Calculated properties

Task: estimate the PBEsol+D3(BJ) result for Mg4ZnS2SeTe2 (Cm).
Answer: energy of mixing from Zn5S2SeTe2 and Mg5S2SeTe2 in the Cm structure 18.00 meV/atom